Calculated properties

According to rev-vdW-DF2, Br (Fmmm) (remark: doubtful: it relaxed to a cell whose proportions differ from the given one's by over 8%) has a cell volume of 262.0 Å³ and a number of atoms in the cell of 8.
At the r2SCAN meta-GGA level, Co4GaAl3 (Im-3m) shows a cell volume of 183.2 Å³ and a number of formula units Z of 2.
According to r2SCAN meta-GGA, Bi2O3 (bismuth trioxide) (Cmc21) has a cell volume (Z = 4) of 381.0 Å³ and a volume per atom of 19.05 Å³.
At the DFT (PBE) level, β-chromium heminitride shows a cell volume of 88.02 Å³ and a number of atoms in the cell of 9.